- As2Te2S in R-3m, interstitial F: r2SCAN+rVV10, against HSE06's band edges (remark: relaxed again to a volume 8% larger than its try's) donor depth below Ec 0.60 eV, acceptor level position above Ev 0.41 eV, energy separation between the deepest defect level and the nearest band edge 0.41 eV
- Y3Si6N11 in P4bm, interstitial Ag: r2SCAN, against HSE06's band edges donor depth below Ec 0.84 eV, acceptor level position above Ev 3.58 eV, energy separation between the deepest defect level and the nearest band edge 0.84 eV